At the r2SCAN meta-GGA level, AlTh₂H₄ [I4/mcm] shows a cell volume V (28 atoms) of 380.0 Å³.

At the r2SCAN meta-GGA level, Al₂InLuAs₄ [P4/mmm] shows a volume of the unit cell of 167.6 Å³, a number of formula units Z of 1 and a volume per atom of 20.95 Å³.

According to r2SCAN+rVV10, Nd₂N [R3̄m] has a conventional cell volume (hexagonal axes) of 217.0 Å³, a number of atoms in the cell of 9 and a volume per atom of 24.11 Å³.

According to DFT (PBEsol), Cd₂MgSeTe₂ [Immm] has a volume of the unit cell of 301.2 Å³, a number of formula units Z of 2 and a volume per atom of 25.10 Å³.

According to r2SCAN meta-GGA, rock-salt SnSb [Fm-3m] has a unit cell volume (Z = 4) of 231.0 Å³.

According to r2SCAN meta-GGA, Mo3WPt8 [Immm] has a unit-cell volume of 369.1 Å³, a number of atoms in the cell of 24 and a volume per atom of 15.38 Å³.

At the DFT (PBEsol) level, Al₅Mg [C2/m] shows a unit cell volume of 204.9 Å³ and a number of atoms in the cell of 12.

According to DFT (PBEsol), In₂RhIr [Pmmm] has a cell volume of 65.52 Å³ and a number of formula units Z of 1.

According to r2SCAN+U, Co₄Rb₃O₈ [P4̄] has a unit-cell volume of 261.3 Å³ and a number of atoms in the cell of 15.

According to PET-OMat-S (machine-learned potential), Al₆Ir₂NbTa₃ [P3m1] has a unit cell volume (12 atoms) of 186.7 Å³.

According to PET-OMat-S (machine-learned potential), Mn4Se2STe [I-42m] (remark: not the ground state) has a cell volume V of 423.1 Å³, a number of formula units Z of 2 and a volume per atom of 26.44 Å³.

At the r2SCAN+rVV10 level, CaCs₂GeBr₆ [P6₃mc] shows a volume of the conventional unit cell (20 atoms) of 704.4 Å³.